formula	space group	functional	lightness (L*)	CIELAB a*	b* value	C* value in CIELAB color space
Y4MgRh2Cu	P4/mmm	r2SCAN	68	0.00	-4	4
ScCoAl3	Pnma	r2SCAN	74	-3	-4	5
orthorhombic Ag2Au4Ga	Cmmm	r2SCAN	85	-2	4	5
orthorhombic TaFeCoNi	Pmmm	r2SCAN	83	-2	2	3